Simulation summary

Nb3Te (Pm-3n); AM05; volume of the conventional unit cell: 143.5 Å³; number of formula units Z: 2
Ga₃InN₃As (P3m1); PET-MAD-S 1.6 (machine-learned potential); unit-cell volume (8 atoms): 118.9 Å³
AgAuNb₂Sc₂ (Cm); r²SCAN; unit cell volume: 228.4 Å³; number of atoms in the cell: 12
Al₅Rh₃ (P4mm); MS-B86bl; cell volume V: 118.9 Å³; number of formula units Z: 1; volume per atom: 14.87 Å³
Ga₂Sr₃N₄ (C2/c); r²SCAN; unit cell volume (Z = 4): 563.4 Å³
Pt₂Li₇ (P3̄1m); r²SCAN; unit cell volume (Z = 1): 139.0 Å³
Be₄Si₃CN₈ (C2); GGA-PBEsol; cell volume (32 atoms): 258.4 Å³
AuAlSe2 (I-42d); HSE; cell volume: 387.2 Å³; number of atoms in the cell: 16; volume per atom: 24.20 Å³
LaNiAu2 (Cmcm); r²SCAN; volume of the conventional unit cell (Z = 4): 315.4 Å³; volume per atom: 19.71 Å³
BiSn₂In₂Na₃ (Cmcm); LDA; cell volume V: 886.1 Å³; number of atoms in the cell: 32
Ga₄CuNi₅ (P4/mmm); r²SCAN; volume of the unit cell (10 atoms): 117.1 Å³
Pb₂Hg₂MgSe₅ (I4̄m2); HSE; unit cell volume: 651.6 Å³; number of formula units Z: 2
Ga3P2As (P3m1); MACE-MPA-0 (machine-learned potential); unit cell volume (6 atoms): 130.6 Å³
ordered Ti₂Ge₀.₅Si₀.₅ (P4/mcc); r²SCAN; unit cell volume: 189.4 Å³; number of atoms in the cell: 12; volume per atom: 15.79 Å³
Al₂₀Ti₂La (Fd3̄m); BEEF-vdW; unit cell volume (Z = 8): 3189 Å³; volume per atom: 17.33 Å³
ZnGa2Te4 (P-42m); HSE; unit cell volume: 214.9 Å³; number of atoms in the cell: 7
AlGaZnSO₃ (P1); SevenNet-0 (machine-learned potential); conventional cell volume: 103.7 Å³; number of atoms in the cell: 7
Rh₂BaP₂ (I4/mmm); r²SCAN; cell volume (10 atoms): 198.4 Å³
Ti2CS (P63/mmc); PET-OMat-S (machine-learned potential); volume of the conventional unit cell (Z = 2): 100.0 Å³; volume per atom: 12.51 Å³
HfAg₂F₈ (P3̄m1); r²SCAN; volume of the conventional unit cell: 164.6 Å³; number of atoms in the cell: 11
CeP₂ (P2₁/c); r²SCAN; conventional cell volume: 261.5 Å³; number of atoms in the cell: 12
SrZrO3 (R3c); SG4; volume of the conventional unit cell (hexagonal axes): 413.7 Å³; number of atoms in the cell: 30; volume per atom: 13.79 Å³
SnPb₂Si₃C₆ (P1); HSEsol; unit cell volume: 162.3 Å³; number of formula units Z: 1
HgOS (I4̄); r2SCAN+rVV10; unit cell volume (Z = 8): 462.2 Å³; volume per atom: 19.26 Å³
AlBi₂CuSe₅ (P3m1); PBE+D3(BJ); unit-cell volume: 213.9 Å³; number of atoms in the cell: 9
Sn2C5Si (Pmm2); PET-OMat-S (machine-learned potential); unit-cell volume: 104.9 Å³; number of formula units Z: 1
HfZrGe2O8 (I-4m2); RPBE+U; cell volume V (24 atoms): 293.2 Å³
Bi₂GaInS₂ (Cm); rVV10; unit cell volume: 352.1 Å³; number of formula units Z: 2
Ti₄LuC₂O₄ (P2/m); r²SCAN; cell volume: 123.0 Å³; number of atoms in the cell: 11
ordered Ba₀.₅Sr₀.₅Sn₃ (Fm3̄m); r²SCAN; cell volume V: 945.6 Å³; number of atoms in the cell: 32
ZnHgCd₄Se₆ (P3m1); SG4; volume of the unit cell: 328.8 Å³; number of atoms in the cell: 12
CsMn2AsS (P4/mmm); r2SCAN+rVV10; cell volume: 247.8 Å³; number of atoms in the cell: 10